DFT results

DFT-LDA run on SnZnSSe (space group P3m1) finished: unit cell volume = 103.1 Å³, number of atoms in the cell = 4
r2SCAN+rVV10 run on Cu3VS3 (space group R3c) finished: unit-cell volume (hexagonal axes, 42 atoms) = 692.2 Å³
DFT (PBEsol) run on BeInAlSe4 (space group I-4) finished: unit cell volume (14 atoms) = 330.5 Å³
DFT (PBE) run on CsKCl2 (space group P4/mmm) finished: cell volume V = 155.8 Å³, number of formula units Z = 1, volume per atom = 38.96 Å³
DFT (PBEsol) run on Ti2IrSn (space group I4/mmm) finished: volume of the conventional unit cell = 274.7 Å³, number of formula units Z = 4
DFT (r2SCAN) run on Ti5Ga2C3 (space group R-3m) finished: conventional cell volume (hexagonal axes) = 388.2 Å³, number of formula units Z = 3
PET-OMAD-S (machine-learned potential) run on rock salt zirconium mononitride (space group Fm-3m) finished: unit cell volume = 94.22 Å³, number of atoms in the cell = 8
r2SCAN+rVV10 run on SnMo31S64 (space group P-6m2) finished: conventional cell volume (Z = 1) = 1748 Å³